Computed values

Task: estimate the DFT (r2SCAN) result for Y2FeIr4Si3 [P-4m2].
Answer: E above hull 6 meV/atom, atomisation energy per atom 6.57 eV atom⁻¹, density of states at the Fermi energy 0.43 per eV per atom, Sommerfeld parameter γ from the bare DOS at EF 10.2 mJ/(mol K²), crystallographic density Dx 10.87 g/cm^3 and formation energy E_f calculated with spin–orbit coupling (SOC) -1.016 eV atom⁻¹

Task: estimate the DFT (r2SCAN) result for Ca3MnP3 [No. 44].
Answer: E above hull 89 meV/atom, atomisation energy per atom 3.93 eV atom⁻¹, density of states at the Fermi energy 0.26 per eV per atom, Sommerfeld parameter γ from the bare DOS at EF 4.20 mJ/(mol K²) and crystallographic density Dx 2.75 g/cm^3